Computed values

We ran r2SCAN+rVV10 on HgFe2Se4 in #227 and found that its net moment is 0.00 μB/formula unit.
We ran r2SCAN+U on Ba5V3O13 in #176 and found that its magnetic moment per formula unit is 0.00 μB.
When Fe5Sn2Si in #65 is calculated with AM05 (remark: not the ground state), the net magnetic moment is 1.25 μB/formula unit.
When HfTi2Nb4P in #63 is calculated with r2SCAN, the magnetic moment per formula unit is 0.00 μB.
When LiYFe in #62 is calculated with PBE (remark: another spin order may be lower), the magnetic moment is 1.64 μB/formula unit.
We ran r2SCAN on BaEu2PtO5 in P-4b2 and found that its M_tot per f.u. is 12.00 μB.
We ran HISS on CoPt4Ni in P4/mmm and found that its magnetic moment per formula unit is 4.54 μB.
We ran r2SCAN on Fe2RhB2 in P4/mbm (remark: the magnetic order is undecided) and found that its total magnetic moment per formula unit is 5.71 μB.
We ran r2SCAN on BaLu2O4 in Fd-3m and found that its magnetic moment per formula unit is 0.00 μB.
When elpasolite Cs2KCrF6 is calculated with r2SCAN+rVV10, the total spin moment is 3.0 μB/formula unit.
We ran r2SCAN on Al2ReO6 in #162 and found that its magnetic moment is 1.00 μB per formula unit.
We ran r2SCAN+U on Sr3Cr2O8 in #5 and found that its magnetic moment per formula unit is 2.00 μB.